DFT results

Calculations on RhAs (space group Pnma) with GGA-PBEsol yield a magnetic moment of 0.00 μB/formula unit.
With r²SCAN+rVV10, we obtain for monoclinic Sr$_3$BiP (strontium bismuth phosphide) (space group P2$_1$/c, No. 14) a total spin moment of 0.00 μB/formula unit.
With GGA-PBE, we obtain for cubic intermetallic Fe$_7$Ru (space group Im-3m, No. 229) (remark: another spin order may be lower) a magnetic moment of 16.89 μB per formula unit.
With r²SCAN, we obtain for tetragonal Ba$_2$ZnHfSnO$_3$ (space group P4/nmm, No. 129) a net magnetic moment of 0.00 μB/formula unit.
Calculations on orthorhombic PrBO$_3$ (space group Pnma, No. 62) with r²SCAN+rVV10 (remark: 4f moments left out) yield a magnetic moment of 0.00 μB per formula unit.
Calculations on hexagonal NaZn$_4$Sb$_3$ (sodium zinc antimonide) (space group P6$_3$/mmc, No. 194) with GGA-PBEsol yield a magnetic moment per formula unit of 0.00 μB.
Calculations on trigonal Li$_2$Nb$_7$O$_{11}$ (lithium niobium oxide) (space group P-3m1, No. 164) with r²SCAN yield a total spin moment of 0.00 μB per formula unit.
Calculations on orthorhombic HgI$_2$ (mercury iodide) (space group Cmce, No. 64) with r²SCAN+D4 yield a magnetic moment per formula unit of 0.00 μB.